| crystal | symmetry | method | remark | result |
|---|---|---|---|---|
| monoclinic Cs3CaAs2O8 | C2/m | r2SCAN | - | volume of the conventional unit cell (Z = 2) 528.9 Å³ |
| orthorhombic CrMgO4 | Cmcm | MACE-MPA-0 (machine-learned potential) | - | volume of the conventional unit cell 305.8 Å³; number of formula units Z 4 |
| cubic CdPtEr4 | F-43m | r2SCAN | - | cell volume 2450 Å³; number of atoms in the cell 96; volume per atom 25.52 Å³ |
| orthorhombic CaCsI3 | Cmcm | r2SCAN+rVV10 | - | unit-cell volume (20 atoms) 860.0 Å³ |
| Te3Cl2 | P21/c | r2SCAN+rVV10 | - | unit-cell volume 617.2 Å³; number of formula units Z 4 |
| rhombohedral Hg4CdSeTe4 | R3m | GAM | - | conventional cell volume (hexagonal axes) 1139 Å³; number of formula units Z 3; volume per atom 37.97 Å³ |
| tetragonal Ni2TiMgSb2 | P-4m2 | PBE | - | unit cell volume (Z = 1) 108.4 Å³; volume per atom 18.07 Å³ |
| orthorhombic Ni3Pt6WMo2 | Cmmm | EAM (force field) | - | unit cell volume (Z = 2) 344.0 Å³ |
| TaTi3Si3Ge | Pm | PBEsol | - | volume of the conventional unit cell (Z = 1) 119.5 Å³ |
| monoclinic Pt4PdV | C2/m | PBEsol | - | volume of the unit cell (Z = 2) 174.2 Å³ |
| trigonal SnCuNi3Ca2Si | P3m1 | AM05 | - | unit cell volume 145.6 Å³; number of formula units Z 1 |
| rhombohedral MgCd4Se2Te3 | R3m | vdW-DF | - | volume of the conventional unit cell (hexagonal axes) 1033 Å³; number of formula units Z 3 |
| trigonal Al3Ga3In2As8 | P3m1 | PET-OMat-S (machine-learned potential) | - | unit cell volume 401.7 Å³; number of atoms in the cell 16 |
| monoclinic EuCO3 | P21/m | r2SCAN+rVV10 | - | cell volume (Z = 2) 128.1 Å³; volume per atom 12.81 Å³ |
| orthorhombic TiZn2O4 | Imma | r2SCAN | - | conventional cell volume 301.8 Å³; number of atoms in the cell 28 |
| InLiO | P4/mmm | PBEsol | - | cell volume 39.63 Å³; number of atoms in the cell 3; volume per atom 13.21 Å³ |
| hexagonal W | P63/mmc | EAM (force field) | - | unit cell volume (2 atoms) 28.91 Å³ |
| trigonal Ga2Ir2YMg | P-3m1 | BLYP | - | volume of the unit cell (Z = 1) 113.8 Å³; volume per atom 18.97 Å³ |
| monoclinic TaCN3 | C2/m | r2SCAN+rVV10 | - | volume of the conventional unit cell (Z = 4) 296.4 Å³ |
| theta-CuAl2 | - | WC | - | cell volume V (12 atoms) 175.3 Å³; volume per atom 14.61 Å³ |
| orthorhombic Y2B3C5 | Amm2 | PBEsol | - | unit cell volume (Z = 2) 195.8 Å³ |
| orthorhombic VAsSiO | Pmma | r2SCAN | doubtful | conventional cell volume (8 atoms) 113.6 Å³; volume per atom 14.20 Å³ |
| rhombohedral NbCuO3 | R3c | r2SCAN+U | - | volume of the conventional unit cell (hexagonal axes) 335.1 Å³; number of formula units Z 6 |
| 3R-FeCuO2 | - | r2SCAN+U | - | volume of the conventional unit cell (hexagonal axes, Z = 3) 137.0 Å³ |